Computed values

CsLiTeBr5Cl [P1]
functional: LAK
remark: doubtful: it includes the strain energy of another functional's geometry
ΔHf: -1.26 eV atom⁻¹

hexagonal perovskite Ba5Ta4O15, C incorporated on the O sublattice, Wyckoff position 3e at (0.5, 0, 0)
functional: r2SCAN with HSE06 band edges
remark: further charges may be stable
no. of unpaired e⁻ (charge +4): 0.00
no. of unpaired e⁻ (charge +2): 0.00
no. of unpaired e⁻ (charge 0): 2
no. of unpaired e⁻ (charge -1): 1
no. of unpaired e⁻ (charge -2): 0.00

delafossite AgAlO2 [R-3m]
functional: r2SCAN+rVV10
magnetization M: 0.00 Bohr magnetons per atom

LaTi0.75Cr0.25O3 [Pnma], random alloy
functional: r2SCAN+U
ΔHf: -3.48 eV atom⁻¹

Mo2SnS6 [P-3m1]
functional: DFT-HSE06
theoretical band gap: 0.00 eV

BiOCl monolayer in contact with ZrTe2
functional: r2SCAN+rVV10
ideal work of separation (unrelaxed): 0.207 J m-2
out-of-plane spacing between the 2D layer and the electrode: 3.419 Å
work function Φ of the contact: 5.032 eV
vacuum-level shift ΔE_vac upon sheet adsorption: -0.023 eV

Hg2ZnTe3 [Cc], La incorporated on the Hg sublattice, 4a site (0, 0.08, 0), most favorable growth conditions for the defect
functional: r2SCAN+rVV10 with HSE06 band edges
E_form at the VBM (q = +1): 1.04 eV
E_form at the VBM (q = 0): 1.69 eV
E_form at the VBM (q = -1): 3.12 eV

Cs3Mo2O8H [C2/m]
functional: r2SCAN shifted to the HSE06 gap
direct optical absorption onset E_onset at 1 μm⁻¹: 5.92 eV
theoretical absorption onset relative to the band gap: 0.10 eV
direct optical absorption onset E_onset at 10 μm⁻¹: 5.98 eV
α at 589 nm (direct transitions only): 0.00 per μm
η_max of an ideal 0.5 μm thick solar cell (direct transitions only): 0.0 %

LiBaVF6 [C2]
functional: r2SCAN+SOC
V orbital moment for magnetization along the b axis: -0.039 μ_B

Hf2MoPd [Fm-3m]
functional: DFT-HSE06
N(E) within ~0.2 eV of EF: 0.308 states/eV per atom
avg. Fermi velocity vF: 5.132 10⁵ m/s

Ge4As2Te7 [R-3m]
functional: r2SCAN+rVV10
electronic density of states N(EF) with SO coupling: 0.006 per eV per atom

(1 0 1)-oriented ramsdellite TiO2 surface [Pnma], outermost layer O, subsurface TiO, from the bulk band edges
functional: DFT-r2SCAN
surface EA: 5.02 eV
measured: TiO2 (rutile, P42/mnm): surface electron affinity = 3.9 eV (approximate)